Simulation summary

[GGA-PBEsol] CsAgC2 in P4/mmm: frequency of the lowest Γ-point optical mode (negative values denote imaginary frequencies) = 29.78 cm^-1, mean electronic dielectric constant ε∞ = 3.318, directionally averaged long-wavelength refractive index = 1.821, Δn (ne − no) = 0.452
[r2SCAN+rVV10] Cl₂HgZn in No. 140: CBM effective mass = 0.66 m0
[r²SCAN] NiPTa₄ in No. 124: mean atoms-in-molecules (AIM) basin volume for Ta = 15.7 Å^3, mean atoms-in-molecules (AIM) basin volume for Ni = 13.9 Å^3, mean atoms-in-molecules (AIM) basin volume for P = 15.8 Å^3
[r2SCAN with HSE06 band edges] Ca₃O₉Si₂Zr in No. 14, point defect Ho_Ca, 4e site (0.12, 0.17, 0.09) (remark: further charges may be stable): 0–0 transition energy for hole capture starting from charge state 0 = 4.90 eV, Franck–Condon relaxation energy on hole trapping by the 0 charge state = 1.19 eV, ⟨ħω⟩ (h⁺ capture, initial q = 0) = 71 meV, lower bound on the Huang–Rhys factor S for hole capture in charge state 0 = 16.7, classical activation barrier to radiationless hole capture at a centre of charge 0 = 2.90 eV, peak emission energy Eem for hole capture at charge 0 (if radiative) = 3.71 eV